{"compound": "NbSiY", "space_group": "No. 129", "method": "r2SCAN meta-GGA", "mean E_vac for a set of vacancies [eV]": 2.84}